r2SCAN with HSE06 band edges predicts that a vacancy on the Ti sublattice in ordered Hf0.5Ti0.5O2 in P2/c has a trap level Et − Ev (0/+) of 1.29 eV, a trap depth Ec − Et (0/+) of 3.54 eV, a trap level Et − Ev (4−/0) of 2.09 eV and a trap depth Ec − Et (4−/0) of 2.74 eV. r2SCAN with HSE06 band edges gives Al on B's site in PKU-5 (Al4B6O15) (site 9b at 0.2 0.14 0.66) (remark: further charges may be stable) a trap level Et − Ev (2−/0) of 6.17 eV and a trap depth Ec − Et (2−/0) of 1.59 eV. HSE06 hybrid DFT gives a Zr antisite on the Ba site in Ba2Zr7O16 (barium zirconium oxide) in R-3 (remark: further charges may be stable) a trap level Et − Ev (+/2+) of 4.67 eV and a trap depth Ec − Et (+/2+) of 0.75 eV. r2SCAN meta-GGA predicts that a Ga-on-Hf substitution in ordered Hf0.5Zr0.5O2 in Pc (ordered alloy structure) has a trap level Et − Ev (−/0) of 0.22 eV. HSE06 hybrid DFT gives a N-on-O substitution in CaFe2O4-type SrSc2O4 (multiplicity 4, Wyckoff letter c, fractional position 0.29, 0.25, 0.84) (remark: further charges may be stable) a trap level Et − Ev (2+/3+) of 0.16 eV, a trap depth Ec − Et (2+/3+) of 4.99 eV, a trap level Et − Ev (0/2+) of 0.90 eV, a trap depth Ec − Et (0/2+) of 4.25 eV, a trap level Et − Ev (−/0) of 1.93 eV and a trap depth Ec − Et (−/0) of 3.22 eV. HSE06 hybrid DFT predicts that interstitial Sn in NaSn2(PO4)3 in R-3c has a trap level Et − Ev (2+/4+) of 0.51 eV, a trap depth Ec − Et (2+/4+) of 4.85 eV, a trap level Et − Ev (2−/0) of 4.53 eV and a trap depth Ec − Et (2−/0) of 0.83 eV. r2SCAN with HSE06 band edges predicts that a vacancy on the Au sublattice in SrAu2O4 (strontium gold oxide) in I41/a has a trap level Et − Ev (0/+) of 0.91 eV, a trap depth Ec − Et (0/+) of 2.35 eV, a trap level Et − Ev (−/0) of 1.71 eV, a trap depth Ec − Et (−/0) of 1.54 eV, a trap level Et − Ev (2−/−) of 2.15 eV and a trap depth Ec − Et (2−/−) of 1.10 eV. HSE06 hybrid DFT gives Mg vacancy in MgCdZn2Te4 in I-42m (remark: further charges may be stable) a trap level Et − Ev (0/2+) of 0.22 eV, a trap depth Ec − Et (0/2+) of 2.02 eV, a trap level Et − Ev (2−/0) of 0.71 eV and a trap depth Ec − Et (2−/0) of 1.53 eV. r2SCAN+rVV10 with HSE06 band edges gives a P antisite on the Se site in Ag1 In3 P2 Se2 in P-4m2 a trap level Et − Ev (0/+) of 0.03 eV, a trap depth Ec − Et (0/+) of 0.91 eV, a trap level Et − Ev (−/0) of 0.46 eV and a trap depth Ec − Et (−/0) of 0.48 eV. HSE06 hybrid DFT gives a W-on-Nb substitution in Cl1 Nb1 O8 Pb2 Se2 in P21 (remark: further charges may be stable) a trap level Et − Ev (0/+) of 2.61 eV and a trap depth Ec − Et (0/+) of 0.98 eV. HSE06 hybrid DFT gives the H interstitial in LaMg2NbN4 (lanthanum magnesium niobium nitride) in Pmn21 a trap level Et − Ev (−/+) of 2.45 eV and a trap depth Ec − Et (−/+) of 1.06 eV. HSE06 hybrid DFT gives a vacancy on the Zn sublattice in La1 O1 Sb1 Zn1 in P4/nmm a trap level Et − Ev (−/0) of 0.01 eV, a trap depth Ec − Et (−/0) of 0.57 eV, a trap level Et − Ev (2−/−) of 0.05 eV and a trap depth Ec − Et (2−/−) of 0.53 eV. r2SCAN with HSE06 band edges predicts that a native vanadium interstitial in O11 Se2 V2 in C2/c has a trap level Et − Ev (+/3+) of 1.69 eV, a trap depth Ec − Et (+/3+) of 2.05 eV, a trap level Et − Ev (0/+) of 2.65 eV, a trap depth Ec − Et (0/+) of 1.08 eV and a trap level Et − Ev (−/0) of 3.33 eV. HSE06 hybrid DFT predicts that a Si-on-N substitution in CdCON2H4Cl2 in P-1 has a trap level Et − Ev (−/+) of 3.28 eV and a trap depth Ec − Et (−/+) of 1.98 eV. r2SCAN with HSE06 band edges gives a native Ga interstitial in Ba2Ga6O11 (barium gallium oxide) in Pnnm a trap level Et − Ev (+/3+) of 2.71 eV, a trap depth Ec − Et (+/3+) of 1.83 eV and a trap level Et − Ev (0/+) of 4.06 eV. r2SCAN meta-GGA gives N on O's site in MgO in Fm-3m (remark: N_O(+4) may not be converged) a trap level Et − Ev (3+/4+) of -0.62 eV. DD-RSH-CAM gives a Mo-on-As substitution in As2 O6 Pb1 in P-31m a trap level Et − Ev (0/+) of 1.68 eV and a trap depth Ec − Et (0/+) of 3.27 eV. r2SCAN+rVV10 with HSE06 band edges predicts that a vacancy on the Ca sublattice in CaMg2Bi2 intermetallic in P-3m1 has a trap level Et − Ev (−/0) of 0.01 eV, a trap depth Ec − Et (−/0) of 1.10 eV, a trap level Et − Ev (2−/−) of 0.06 eV and a trap depth Ec − Et (2−/−) of 1.06 eV. r2SCAN meta-GGA gives a W-on-Si substitution in glassy Si0.3636N0.1818O0.4545 (site-averaged) (remark: the same calculation in HSE06 failed its lab check in oxides; a learned potential made the glass) a trap level Et − Ev (+/2+) of -0.02 eV, a trap level Et − Ev (0/+) of 1.72 eV and a trap level Et − Ev (−/0) of 2.92 eV. HSE06 hybrid DFT predicts that a vacancy on the W sublattice in B1 O9 Tb3 W1 in P63 (remark: further charges may be stable; 4f levels left out) has a trap level Et − Ev (3+/4+) of 0.15 eV, a trap depth Ec − Et (3+/4+) of 4.71 eV, a trap level Et − Ev (4−/2−) of 3.25 eV and a trap depth Ec − Et (4−/2−) of 1.61 eV. HSE06 hybrid DFT predicts that a native Cu interstitial in Cu2 Ge1 S3 in Imm2 has a trap level Et − Ev (0/+) of 0.62 eV and a trap depth Ec − Et (0/+) of 0.02 eV. HSE06 hybrid DFT predicts that a vacancy on the B sublattice neighboring a vacancy on the N sublattice in h-BN (remark: the host may rearrange around v_B–v_N(+1)) has a trap level Et − Ev (0/+) of 0.50 eV and a trap depth Ec − Et (0/+) of 5.05 eV. HSE06 hybrid DFT predicts that a native Sm interstitial in Na3SmBr6 (sodium samarium bromide) in R-3 (remark: 4f levels left out) has a trap level Et − Ev (−/0) of 5.35 eV and a trap depth Ec − Et (−/0) of 0.23 eV. r2SCAN with HSE06 band edges gives a C-on-O substitution in hexagonal Li2O2 (remark: further charges may be stable) a trap level Et − Ev (0/+) of 1.12 eV, a trap depth Ec − Et (0/+) of 3.31 eV, a trap level Et − Ev (2−/0) of 1.15 eV and a trap depth Ec − Et (2−/0) of 3.29 eV.